Computed values

Pd4MgLa2Sb3 (P-4m2) by DFT-r2SCAN → CIELAB lightness L* 73, CIELAB red-green coordinate a* -1, b* (CIELAB color) 3, chroma in the CIE L*a*b* colour space 3
IrNiGe2 (Pmn21) by DFT-r2SCAN → CIELAB lightness L* 77, CIELAB red-green coordinate a* 2, b* (CIELAB color) 4, chroma in the CIE L*a*b* colour space 4
Al2Ga4Sc3 (C2/m) by DFT-r2SCAN → CIELAB lightness L* 78, CIELAB red-green coordinate a* 3, b* (CIELAB color) 0.00, chroma in the CIE L*a*b* colour space 3
BiRh3Ca2 (R-3m) by DFT-r2SCAN → CIELAB lightness L* 81, CIELAB red-green coordinate a* 2, b* (CIELAB color) 10, chroma in the CIE L*a*b* colour space 10